Calculated properties

[r2SCAN+rVV10] triclinic C13H21BrN2O in P-1: field gradient Vzz (O) = -14.7 ×10²¹ V/m², field gradient's asymmetry (O) = 0.79, quadrupole coupling size (O) = 9.10 MHz, highest NQR line (O) = 2.49 MHz, field gradient Vzz (Br) = -2.94 ×10²¹ V/m², field gradient's asymmetry (Br) = 0.91
[r2SCAN+rVV10] monoclinic CuNiBa in P21/m: resistivity times mean free path along worst axis = 78.6 ×10⁻¹⁶ Ω m²
[DFT-r2SCAN] potarite (HgPd): states at the Fermi level per eV per atom of its element (Pd 4d) = 0.15, states at the Fermi level per eV per atom of its element (Hg 5d) = 0.015
[DFT-r2SCAN] Zr3VTa6Si8 in P1: density of states within about 0.4 eV of the Fermi level = 0.398 states/eV per atom, spin polarisation near the Fermi level = 26.28 %